{"formula": "MgGa2HfO6", "sg": "R3", "xc": "r2SCAN-L", "unit cell volume (hexagonal axes) [Å³]": 316.3, "number of formula units Z": 3}
{"formula": "InAlGa2AsSb3", "sg": "Pm", "xc": "DFT (LDA)", "conventional cell volume (8 atoms) [Å³]": 223.3}